Computed values

Crystal  Symmetry  Case  Method  Cubic anharmonic force as a percentage of the harmonic force at classical thermal displacements  Four-phonon scattering as a percentage of all scattering of heat-carrying phonons  Percentage of κ_lat carried by phonon coherences
Sr3V(BO3)3  R-3  at 300 K  r2SCAN+U  13  5  21
half-Heusler HfCoBi  F-43m  at 300 kelvin  DFT (r2SCAN)  12  4  1